* CsRbLi2Te2 (P4mm): vdW-DF-cx volume of the unit cell (6 atoms) 200.8 Å³
* L21 SnMnRu2: DFT (r2SCAN) volume of the unit cell (Z = 4) 239.0 Å³
* fluorite-type copper dialuminide: r²SCAN+rVV10 volume of the unit cell (12 atoms) 187.4 Å³
* rhombohedral BiBa2SbO6: mBEEF volume of the unit cell (hexagonal axes) 474.0 Å³, number of atoms in the cell 30
* scandium hafnium carbide (ScHf2C3) (I4/mmm, no. 139): DFT (r2SCAN) volume of the unit cell (12 atoms) 150.4 Å³
* Cd-Ag compound CdAg3 (C2/m, no. 12): SOGGA volume of the unit cell 136.9 Å³, number of formula units Z 2, volume per atom 17.11 Å³
* rock-salt germanium carbide: r²SCAN+rVV10 volume of the unit cell (Z = 4) 82.05 Å³, volume per atom 10.26 Å³
* Zr-Pd-In compound Zr3Pd4In2 (P-3m1, no. 164): hybrid DFT (HSE06) volume of the unit cell 164.8 Å³, number of atoms in the cell 9
* MgZn4S5 (R3m): DFT (LDA) volume of the unit cell (hexagonal axes) 578.1 Å³, number of formula units Z 3
* GaAl6P3As4 (R3m, no. 160): DFT (r2SCAN) volume of the unit cell (hexagonal axes) 916.9 Å³, number of atoms in the cell 42
* BiScSe3 (P21/m): r²SCANh volume of the unit cell (Z = 2) 280.7 Å³
* silver chromium hydride (Ag3CrH6) (C2/m, no. 12): GAM volume of the unit cell 227.0 Å³, number of formula units Z 2
* antifluorite dirubidium selenide: LAK volume of the unit cell 523.8 Å³, number of atoms in the cell 12
* calcium lanthanum oxide (CaLa2O4) (Fd-3m, no. 227): MS0 volume of the unit cell (Z = 8) 1042 Å³
* cesium tantalum sulfide (CsTa68S8) (P4/mmm, no. 123): DFT (r2SCAN) volume of the unit cell 1497 Å³, number of formula units Z 1
* NiCO3 (R-3c): PET-OMat-S (machine-learned potential) (remark: not the ground state) volume of the unit cell (hexagonal axes, Z = 6) 280.1 Å³
* C15 Mg2La (Fd-3m, no. 227): DFT (r2SCAN) volume of the unit cell 676.6 Å³, number of atoms in the cell 24, volume per atom 28.19 Å³
* C14H4S12 (P21): HSE06+D3 volume of the unit cell (Z = 2) 1005 Å³, volume per atom 16.75 Å³
* Ba-Mg-Cu compound BaMgCu2 (C2/m, no. 12): PET-OMAD-S (machine-learned potential) volume of the unit cell 193.5 Å³, number of formula units Z 2
* ZnSiN2 (P3m1): WC volume of the unit cell 41.91 Å³, number of atoms in the cell 4, volume per atom 10.48 Å³
* NbCrTi4Si2C8 (Pm): PET-OMat-S (machine-learned potential) volume of the unit cell (Z = 1) 197.5 Å³
* A15 V3Si (Pm-3n): PET-OMat-S (machine-learned potential) volume of the unit cell 103.9 Å³, number of atoms in the cell 8
* Cs2Pd3Tl5 (R-3m): DFT (r2SCAN) volume of the unit cell (hexagonal axes, Z = 3) 924.0 Å³, volume per atom 30.80 Å³
* strontium nickel oxide (Sr3Ni2O6) (I4/mmm, no. 139): r²SCAN+U volume of the unit cell 291.1 Å³, number of atoms in the cell 22
* indium gallium nitride (InGaN2) (P3m1, no. 156): MACE-MPA-0 (machine-learned potential) volume of the unit cell 55.32 Å³, number of formula units Z 1, volume per atom 13.83 Å³
* Cu4TeS (C2221, no. 20): r²SCAN+rVV10 volume of the unit cell (24 atoms) 400.1 Å³
* Sc-Cu-Al compound ScCu4Al (F-43m, no. 216): SCAN+rVV10 volume of the unit cell 319.6 Å³, number of atoms in the cell 24
* thulium niobium molybdenum sulfide (TmNb3MoS8) (P63/mmc, no. 194): DFT (r2SCAN) volume of the unit cell 506.5 Å³, number of formula units Z 2
* tantalum cobalt germanide (TaCo4Ge6) (I-42m, no. 121): PET-OMat-S (machine-learned potential) volume of the unit cell (22 atoms) 326.4 Å³
* indium monochloride (InCl) (Fm-3m, no. 225): hybrid DFT (HSE06) volume of the unit cell (Z = 4) 270.2 Å³
* radium palladium oxide (Ra2PdO4) (I4/mmm, no. 139): DFT (r2SCAN) volume of the unit cell (14 atoms) 232.5 Å³
* Mg3Ba3Sb2AsH3 (R3, no. 146): DFT (r2SCAN) volume of the unit cell (hexagonal axes) 892.0 Å³, number of formula units Z 3